Simulation summary

When trigonal Ga2Al2P3As (space group P3m1) is calculated with PET-OMat-S (machine-learned potential), the formation energy is -0.48 eV/atom.
When trigonal BeCrO4 (space group P3121) is calculated with r2SCAN meta-GGA, the formation energy is -2.12 eV/atom.
We ran r2SCAN+U on monoclinic NaNiRuO4 (space group Pm) and found that its formation energy is -1.37 eV/atom.
We ran MACE-MPA-0 (machine-learned potential) on trigonal VWCN (space group P3m1) and found that its formation energy is -0.36 eV/atom.
When rhombohedral KLi6BiO6 (space group R-3m) is calculated with HSE06 hybrid DFT, the formation energy is -1.71 eV/atom.
When orthorhombic NbWAl6 (space group Cmmm) is calculated with PW91, the formation energy is -0.28 eV/atom.
When TlAl2F7 (space group Pmma) is calculated with r2SCAN+rVV10, the formation energy is -3.51 eV/atom.
When Tl3SbS3 (space group R3m) is calculated with r2SCAN meta-GGA, the formation energy is -0.43 eV/atom.
We ran r2SCAN+rVV10 on CaBeB2O5 (space group C2) and found that its formation energy is -2.90 eV/atom.
We ran r2SCAN meta-GGA on orthorhombic RuNiSnSi (space group Pmn21) and found that its formation energy is -0.33 eV/atom.
When rhombohedral SrSb2S4 (space group R-3m) is calculated with r2SCAN+rVV10, the formation energy is -0.83 eV/atom.
We ran r2SCAN meta-GGA on AlB2-type ZrB2 (space group P6/mmm) and found that its formation energy is -1.06 eV/atom. In experiments on it, the formation enthalpy is -78 kcal/mol (C32, 298 K).
We ran r2SCAN+rVV10 on rhombohedral KSnH3 (space group R3m) and found that its formation energy is -0.07 eV/atom.
We ran DFT (PBEsol) on Zr2NiAs2 (space group P-6m2) and found that its formation energy is -1.01 eV/atom.
We ran r2SCAN meta-GGA on Hf2ZrV3Al3 (space group R-3m) and found that its formation energy is -0.31 eV/atom.
We ran HSEsol on rhombohedral Cu2Mg2Se2S (space group R3m) and found that its formation energy is -0.95 eV/atom.